DFT results

At the r2SCAN level, Co<sub>7</sub>Ge<sub>3</sub> in No. 12 shows a nearest-neighbour bond length d(Co–Ge) of 2.39 angstrom and a nearest-neighbour spacing d(Co–Co) of 2.46 angstrom.

According to r²SCAN+rVV10, KPbPS4 in Pnma has a nearest-neighbour bond length d(P–S) of 2.03 angstrom, a nearest-neighbour bond length d(Pb–S) of 2.92 angstrom and a nearest-neighbour bond length d(K–S) of 3.30 angstrom.

At the r2SCAN level, Al<sub>3</sub>Au<sub>2</sub>IrZr<sub>2</sub>Hf in No. 38 shows a nearest-neighbour bond length d(Au–Al) of 2.61 angstrom, a nearest-neighbour bond length d(Ir–Al) of 2.61 angstrom, a nearest-neighbour bond length d(Hf–Ir) of 2.72 angstrom and a nearest-neighbour bond length d(Zr–Ir) of 2.77 angstrom.

According to r2SCAN, InBa<sub>2</sub>O<sub>3</sub>F in No. 129 has a nearest-neighbour bond length d(In–O) of 2.11 angstrom, a nearest-neighbour bond length d(Ba–O) of 2.56 angstrom and a nearest-neighbour bond length d(In–F) of 2.67 angstrom.

According to r2SCAN, Ga<sub>2</sub>InPd<sub>9</sub> in No. 123 has a nearest-neighbour bond length d(Pd–Ga) of 2.73 angstrom, a nearest-neighbour spacing d(Pd–Pd) of 2.73 angstrom and a nearest-neighbour bond length d(Pd–In) of 2.78 angstrom.

According to r²SCAN+U, NbNiFrO<sub>2</sub>F<sub>4</sub> in No. 5 has a nearest-neighbour bond length d(Nb–O) of 1.78 angstrom, a nearest-neighbour bond length d(Ni–F) of 1.99 angstrom, a nearest-neighbour bond length d(Ni–O) of 1.99 angstrom, a nearest-neighbour bond length d(Nb–F) of 2.00 angstrom and a nearest-neighbour bond length d(Fr–F) of 3.14 angstrom.

According to r2SCAN, CuIrRh<sub>14</sub> in No. 38 has a nearest-neighbour bond length d(Rh–Ir) of 2.65 angstrom, a nearest-neighbour spacing d(Rh–Rh) of 2.66 angstrom and a nearest-neighbour bond length d(Rh–Cu) of 2.67 angstrom.

According to r2SCAN, Pd<sub>3</sub>GeBi<sub>2</sub> in No. 36 has a nearest-neighbour bond length d(Pd–Ge) of 2.51 angstrom and a nearest-neighbour bond length d(Pd–Bi) of 2.78 angstrom.

According to r2SCAN, Pu<sub>3</sub>CuLi<sub>4</sub>Se<sub>8</sub> in No. 12 has a nearest-neighbour bond length d(Cu–Se) of 2.55 angstrom, a nearest-neighbour bond length d(Li–Se) of 2.63 angstrom and a nearest-neighbour bond length d(Pu–Se) of 2.85 angstrom.

According to r2SCAN, Y3NbPt12 in P4/mmm has a nearest-neighbour bond length d(Nb–Pt) of 2.76 angstrom, a nearest-neighbour spacing d(Pt–Pt) of 2.76 angstrom and a nearest-neighbour bond length d(Y–Pt) of 2.86 angstrom.

According to r2SCAN, PuV4N4 in I4/m has a nearest-neighbour bond length d(V–N) of 1.97 angstrom and a nearest-neighbour bond length d(Pu–N) of 2.49 angstrom.

According to r2SCAN, InVO<sub>8</sub>Se<sub>2</sub> in No. 6 has a nearest-neighbour bond length d(V–O) of 1.58 angstrom, a nearest-neighbour bond length d(Se–O) of 1.69 angstrom and a nearest-neighbour bond length d(In–O) of 2.12 angstrom.

At the r2SCAN level, PuO<sub>2</sub>Cl<sub>2</sub> in No. 62 shows a nearest-neighbour bond length d(Pu–O) of 1.71 angstrom and a nearest-neighbour bond length d(Pu–Cl) of 2.73 angstrom.

At the r2SCAN level, La5Ni2In in I4/mcm shows a nearest-neighbour spacing d(Ni–Ni) of 2.80 angstrom, a nearest-neighbour bond length d(La–Ni) of 2.95 angstrom and a nearest-neighbour bond length d(La–In) of 3.45 angstrom.

According to r2SCAN, Mn<sub>2</sub>Mo in No. 227 has a nearest-neighbour spacing d(Mn–Mn) of 2.44 angstrom and a nearest-neighbour bond length d(Mo–Mn) of 2.86 angstrom.

At the r2SCAN level, TaV2W3Mo6 in Cmmm shows a nearest-neighbour bond length d(V–Mo) of 2.67 angstrom, a nearest-neighbour bond length d(Ta–Mo) of 2.71 angstrom, a nearest-neighbour bond length d(W–Mo) of 2.72 angstrom and a nearest-neighbour spacing d(W–W) of 2.73 angstrom.